Calculated properties

## Ac4N2Se2O (space group Cm, #8)
DFT-PBEsol results
volume of the conventional unit cell (Z = 2): 501.2 Å³

## MgZnO2 (space group P-4m2, #115)
DFT-PBE results
cell volume V: 49.08 Å³
number of formula units Z: 1
volume per atom: 12.27 Å³

## Pd6GeSi2 (space group P-62m, #189)
DFT (LDA) results
unit cell volume: 125.1 Å³
number of atoms in the cell: 9
volume per atom: 13.90 Å³

## 2H-aluminum nitride
MEAM (force field) results
volume of the conventional unit cell (Z = 2): 41.76 Å³
volume per atom: 10.44 Å³

## Ti5NbC3 (space group C2/m)
DFT-r2SCAN results
volume of the unit cell (Z = 4): 479.9 Å³
volume per atom: 13.33 Å³

## Sr2Rh5Cu5 (space group Pmmm, #47)
DFT-r2SCAN results
volume of the conventional unit cell (Z = 1): 197.0 Å³
volume per atom: 16.42 Å³

## YbNi4P2 (space group P4_2/mnm, #136)
DFT-r2SCAN results
unit cell volume: 175.4 Å³
number of atoms in the cell: 14

## RbKCo2Cl8 (space group P-1, #2)
r2SCAN+U+rVV10 results
cell volume: 342.0 Å³
number of formula units Z: 1

## HfTiSiGeO8 (space group I-4m2, #119)
SevenNet-l3i5 (machine-learned potential) results
cell volume V: 261.4 Å³
number of atoms in the cell: 24
volume per atom: 10.89 Å³

## Ba2SnO4 (space group I4/mmm)
PET-MAD-S 1.6 (machine-learned potential) results
volume of the unit cell (Z = 2): 230.2 Å³

## Pb2CdS2Se (space group Immm)
DFT-r2SCAN results
volume of the unit cell: 304.0 Å³
number of atoms in the cell: 12

## Cs4KAu5 (space group P3m1, #156)
DFT-PBE results
volume of the conventional unit cell: 523.6 Å³
number of atoms in the cell: 10
volume per atom: 52.36 Å³

## LaNbO4 (space group Cmmm)
DFT-PBE results
volume of the unit cell: 179.6 Å³
number of formula units Z: 2

## CsGaBiH (space group P3m1, #156)
DFT (LDA) results
cell volume (Z = 1): 111.1 Å³

## ZrAl5C4 (space group P3m1)
DFT-PBEsol results
unit cell volume (Z = 1): 125.5 Å³
volume per atom: 12.55 Å³

## niobium diphosphide (NbP2) (space group C2/m, #12)
N12 results
cell volume V (12 atoms): 180.6 Å³

## Co4PtGe4 (space group I4/mmm)
MACE-MPA-0 (machine-learned potential) results
unit cell volume (18 atoms): 240.9 Å³
volume per atom: 13.38 Å³

## LiPd4HgAl2 (space group R-3m, #166)
PET-OMat-S (machine-learned potential) results
unit cell volume (hexagonal axes, Z = 3): 369.1 Å³

## YMgAl (space group P-62m, #189)
DFT-r2SCAN results
cell volume V: 213.6 Å³
number of formula units Z: 3

## AgPI3 (space group P-1, #2)
r2SCAN+rVV10 results
cell volume V (10 atoms): 366.1 Å³
volume per atom: 36.61 Å³

## mercury (Hg) (space group P6/mmm, #191)
PET-OMAD-S (machine-learned potential) results
remark: doubtful: it relaxed to a cell whose proportions differ from the given one's by over 8%
unit cell volume: 71.63 Å³
number of atoms in the cell: 3
volume per atom: 23.88 Å³

## Tl2BaS2 (space group P-3m1, #164)
DFT-r2SCAN results
unit cell volume (5 atoms): 164.8 Å³

## CsLuSSe (space group R3m, #160)
DFT-HSE06 results
volume of the conventional unit cell (hexagonal axes): 358.2 Å³
number of atoms in the cell: 12

## ScAg3GaBi3 (space group Pm)
r2SCAN+rVV10 results
unit cell volume (Z = 10): 1919 Å³

## Ga2AlP2Sb (space group Cm)
PET-OMAD-S (machine-learned potential) results
unit cell volume (12 atoms): 271.7 Å³

## SrLiIn4Pd2 (space group Immm, #71)
DFT (LDA) results
unit cell volume (Z = 2): 336.5 Å³

## Cs2SiAs2 (space group Ibam)
r2SCAN+rVV10 results
conventional cell volume (20 atoms): 699.2 Å³
volume per atom: 34.96 Å³

## LiLaPd6B (space group P42/mmc)
DFT-r2SCAN results
unit cell volume (Z = 2): 282.2 Å³

## cesium (Cs) (space group R-3m, #166)
r2SCAN+SOC results
volume of the unit cell (hexagonal axes, 3 atoms): 372.7 Å³

## LiAl2B2 (space group R-3m, #166)
DFT-r2SCAN results
unit-cell volume (hexagonal axes): 714.0 Å³
number of formula units Z: 12

## HfZrSiGe (space group Pmm2, #25)
DFT-PBE results
cell volume V: 149.0 Å³
number of formula units Z: 2

## NaBa4Lu3H6O6 (space group R-3)
DFT-r2SCAN results
unit cell volume (hexagonal axes): 961.2 Å³
number of formula units Z: 3